{"compound": "Y2Cu2O2TeSe", "space_group": "P4mm", "method": "r2SCAN", "remark": "signs depend on the cell's orientation", "ions' part of the Pockels coefficient (r33) [pm/V]": 1.08, "ions' part of the Pockels coefficient (r51) [pm/V]": 0.87, "ions' part of the Pockels coefficient (r13) [pm/V]": 0.02}
{"compound": "Y2In/Ge (001) stack", "method": "r2SCAN", "interface energy [J/m²]": -1.23}
{"compound": "Cr4ZnAgSe8", "space_group": "F-43m", "method": "r2SCAN", "mean on site force constant (Ag) [N/m]": 84, "mean on site force constant (Zn) [N/m]": 80, "mean on site force constant (Cr) [N/m]": 147, "mean on site force constant (Se) [N/m]": 128}
{"compound": "NiTiH3", "space_group": "Cmcm", "method": "r2SCAN", "unscreened plasma energy of free electrons [eV]": 3.57, "least unscreened plasma energy over polarisations [eV]": 3.21, "lowest plasmon [eV]": 19.80, "sunlight absorbed by an opaque piece [%]": 50, "daylight through a 10 nm film [%]": 32, "width of hyperbolic range [eV]": 0.00}
{"compound": "SnAl48Ge11O96", "space_group": "C2/m", "method": "r2SCAN", "density [g/cm³]": 4.01, "energy above competing phases [meV/atom]": 19, "cohesive energy [eV/atom]": 6.10}
{"compound": "PrCsS2", "space_group": "R-3m", "system": "Ba_Cs center, under the most favorable growth conditions for the defect", "method": "r2SCAN+rVV10 with HSE06 band edges", "remark": "further charges may be stable", "formation energy with Fermi level in mid gap [eV]": -0.55}
{"compound": "Ga2Al3P2Bi3", "space_group": "R3m", "method": "PBEsol", "formation energy [eV per atom]": -0.05}
{"compound": "MgS/In0.375Ga0.625As0.25P0.75 interface on GaAs(110)", "method": "HSE06+SOC", "remark": "this method failed a lab check: barrier for electrons", "electron barrier from the first layer into the second [eV]": -0.523}
{"compound": "alpha-Bi2O3", "space_group": "P21/c", "experiment": "formation enthalpy -573.9 kJ/mol, or -1.19 eV/atom", "method": "BLYP", "formation energy [eV per atom]": -1.20}
{"compound": "I-42m Zr3GeO8 (001) with a R3m Sb2TeSe2 (0001) overlayer", "method": "r2SCAN+rVV10", "work of separation [J/m²]": 0.33, "shortest distance across [Å]": 3.27}
{"compound": "VTl2SCl5", "space_group": "I4mm", "system": "fixed Tl2TaSCl5 cell", "method": "rMS-RPBEl", "remark": "doubtful", "hole mass (harmonic mean over directions) [m_e]": 3.817}
{"compound": "La5PtTe4", "space_group": "I4/mmm", "method": "r2SCAN+rVV10", "colour CIELAB (L*)": 51, "colour CIELAB (a*)": 6, "colour CIELAB (b*)": -9, "colour CIELAB (C*)": 11}
{"compound": "Sn4Pt2Sr3", "space_group": "C2/m", "method": "r2SCAN", "reflectance (450 nm) [%]": 50, "reflectance (550 nm) [%]": 45, "reflectance (633 nm) [%]": 46, "reflectance (650 nm) [%]": 48}
{"compound": "Y2NiPt3Ga2", "space_group": "P3m1", "method": "r2SCAN", "reflectance (450 nm) [%]": 46, "reflectance (550 nm) [%]": 55, "reflectance (633 nm) [%]": 58, "reflectance (650 nm) [%]": 59}
{"compound": "InBAl3N5", "space_group": "R3m", "method": "PET-MAD-S 1.6 (machine-learned potential)", "formation energy [eV per atom]": -0.95}
{"compound": "ReW3SSe7", "space_group": "P1", "method": "r2SCAN+D3(BJ)", "lattice constant a [Å]": 3.261, "lattice constant b [Å]": 5.688, "lattice constant c [Å]": 13.45}
{"compound": "RuScB4", "space_group": "Pbam", "method": "r2SCAN", "reflectance (450 nm) [%]": 44, "reflectance (550 nm) [%]": 48, "reflectance (633 nm) [%]": 44, "reflectance (650 nm) [%]": 45}
{"compound": "TaGaBaO5", "space_group": "C2/c", "method": "r2SCAN", "electron Frohlich coupling": 2.58, "electron polaron binding [meV]": 185, "electron polaron mass [m_e]": 1.3, "hole Frohlich coupling": 5.42, "hole polaron binding [meV]": 408, "mean longitudinal polar phonon [meV]": 69}
{"compound": "TlNaF4", "space_group": "P3_121", "method": "r2SCAN", "vibrational free energy (50 K) [meV/atom]": 42, "vibrational free energy (100 K) [meV/atom]": 39, "vibrational free energy (200 K) [meV/atom]": 24, "vibrational free energy (298 K) [meV/atom]": -1, "vibrational free energy (600 K) [meV/atom]": -117, "vibrational free energy (1000 K) [meV/atom]": -330}
{"compound": "HfNiCuIn", "space_group": "F-43m", "system": "(100) surface, ending in HfIn over NiCu and, on the other side, ending in NiCu over HfIn", "method": "r2SCAN", "mean surface energy [J/m²]": 2.03, "mean tensile surface stress averaged over directions [N/m]": 2.5}
{"compound": "Mn2Rb3Br7 (100)", "space_group": "I4/mmm", "system": "slab thickness = 7.9 Å", "method": "PBEsol", "remark": "not the ground state", "surface electron affinity [eV]": 3.50}
{"compound": "InKRb2F6", "space_group": "P2_1/c", "method": "r2SCAN", "mean Bader charge (Rb) [e]": 0.91, "mean Bader charge (K) [e]": 0.89, "mean Bader charge (In) [e]": 2.17, "mean Bader charge (F) [e]": -0.81}
{"compound": "C12H11ClN2O8", "space_group": "C2/c", "method": "r2SCAN+rVV10", "volume [Å³ per atom]": 9.8}
{"compound": "SO2", "space_group": "Aea2", "method": "HSE06", "calculated least direct gap [eV]": 4.87}